DFT results

AgScI4 [P2/m] by r2SCAN+rVV10 => χ (monolayer) 4.50 eV, geometric thickness of one layer (without vdW radii) 3.48 Å, bulk interlayer spacing 6.80 Å, minimum interlayer atom–atom distance 4.08 Å
Ba3V4O13 [C2/c] by LDA => ΔHf -2.99 eV/atom